First-principles data

compound & space group & theory & result \\
\hline
Cu$_5$MoO$_4$ & P2$_1$/c & r²SCAN & volume of the unit cell 960.0 Å³; number of formula units Z 8 \\
CdSnMgO$_3$ & Pmm2 & revTPSS & unit cell volume (12 atoms) 208.5 Å³; volume per atom 17.37 Å³ \\
CsKPtF$_6$ & F$\bar{4}$3m & PET-MAD-S 1.6 (machine-learned potential) & cell volume V 661.8 Å³; number of atoms in the cell 36 \\
W$_3$Ta$_3$Al$_2$ & Pmm2 & PET-OMAD-S (machine-learned potential) & unit cell volume (Z = 1) 128.5 Å³; volume per atom 16.06 Å³ \\
Ni$_3$Sb & Pm$\bar{3}$m & r2SCAN+rVV10 & volume of the unit cell (4 atoms) 49.78 Å³ \\
(NO)(BF$_4$) & P2$_1$2$_1$2$_1$ & r2SCAN+rVV10 & cell volume (Z = 4) 315.0 Å³ \\
V$_3$NiN & Pm$\bar{3}$m & r²SCAN & unit cell volume 57.02 Å³; number of formula units Z 1 \\
KPaOS$_2$ & P4/mmm & r²SCAN & unit-cell volume (5 atoms) 120.1 Å³ \\
Nb$_4$SeS$_7$ & P3m1 & r2SCAN+D3(BJ) & cell volume V 236.3 Å³; number of atoms in the cell 12 \\
Sc$_6$O & P$\bar{3}$1m & r2SCAN+rVV10 & unit-cell volume 145.0 Å³; number of formula units Z 1 \\
Cu2O & Pn-3m & r²SCAN & cell volume 76.62 Å³; number of atoms in the cell 6; volume per atom 12.77 Å³ \\
BaSrSb$_2$O$_4$Cl$_2$ & Amm2 & GGA-PBEsol & volume of the conventional unit cell 388.1 Å³; number of atoms in the cell 20 \\